With r2SCAN+rVV10, we obtain for Au4PCl (space group Cmcm) a unit-cell volume of 519.4 Å³ and a number of atoms in the cell of 24. With DFT-PBEsol, we obtain for ZrAl$_{2}$PbO$_{6}$ (space group Amm2, #38) a volume of the conventional unit cell of 223.4 Å³ and a number of formula units Z of 2.